When HfAg2In (Fm-3m) is calculated with PBEsol, the unit cell volume (16 atoms) is 296.0 Å³.
When NbBr5 (P-1) is calculated with revPBE (remark: it relaxed far from the starting structure), the unit cell volume (Z = 2) is 785.5 Å³.
When Ca5Zn2Sn5 (Immm) is calculated with r2SCAN, the unit cell volume is 641.0 Å³ and the number of formula units Z is 2.
We ran PBEsol on Bi3O4Br (P4/mmm) and found that its unit cell volume (Z = 1) is 142.2 Å³ and its volume per atom is 17.77 Å³.
When KVMoO6 (Cm) is calculated with r2SCAN+rVV10, the unit cell volume (18 atoms) is 257.4 Å³.
We ran r2SCAN on GaSbNP (P3m1) and found that its unit cell volume (Z = 2) is 152.3 Å³ and its volume per atom is 19.03 Å³.
We ran r2SCAN on TiNi2B4 (Immm) and found that its unit cell volume is 114.7 Å³ and its number of formula units Z is 2.
When Cs2PdCl4 (C2/m) is calculated with HSEsol, the unit cell volume is 487.3 Å³ and the number of formula units Z is 2.
When W3Mo (P4/mmm) is calculated with LDA, the unit cell volume is 61.38 Å³, the number of formula units Z is 1 and the volume per atom is 15.35 Å³.
When CsHgSbSe3 (Cmcm) is calculated with r2SCAN+rVV10, the unit cell volume (Z = 4) is 743.0 Å³.
We ran optB86b-vdW on Ge3SSe2 (P-3m1) and found that its unit cell volume is 128.3 Å³, its number of atoms in the cell is 6 and its volume per atom is 21.39 Å³.
We ran PET-OMat-S (machine-learned potential) on CuSn6Sb2 (P-62m) and found that its unit cell volume (9 atoms) is 240.9 Å³.
We ran r2SCAN on SrSc6Bi3 (P4mm) and found that its unit cell volume is 283.5 Å³ and its number of atoms in the cell is 10.
When Mg5ZnS2Te4 (Cm) is calculated with r2SCAN, the unit cell volume is 691.2 Å³ and the number of formula units Z is 2.
We ran SevenNet-0 (machine-learned potential) on Ru3Ni (Imm2) and found that its unit cell volume is 106.0 Å³ and its number of atoms in the cell is 8.
We ran PBEsol on A15 Ta3Si (Pm-3n) and found that its unit cell volume is 130.4 Å³, its number of formula units Z is 2 and its volume per atom is 16.30 Å³.
When Ti2MoAl (Fm-3m) is calculated with PBE, the unit cell volume is 256.5 Å³ and the number of formula units Z is 4.
We ran r2SCAN on Ti2PtGa3 (P63/mmc) and found that its unit cell volume is 185.6 Å³, its number of formula units Z is 2 and its volume per atom is 15.47 Å³.
When Rh2ZnMg (P4/mmm) is calculated with LDA, the unit cell volume is 54.20 Å³ and the number of formula units Z is 1.
When BiAl(BO3)2 (C2) is calculated with r2SCAN, the unit cell volume (Z = 2) is 269.6 Å³ and the volume per atom is 13.48 Å³.
When T′-Nd2CuO4 is calculated with revPBE+D3, the unit cell volume (Z = 2) is 191.5 Å³.
When La2Ni4Ge3As (P4mm) is calculated with r2SCAN, the unit cell volume (Z = 1) is 172.9 Å³ and the volume per atom is 17.29 Å³.
We ran r2SCAN+rVV10 on KTaSBr4 (C2) and found that its unit cell volume is 416.1 Å³ and its number of formula units Z is 2.
We ran r2SCAN on Ba4Ti2PtO10 (Cmce) and found that its unit cell volume is 1019 Å³ and its number of formula units Z is 4.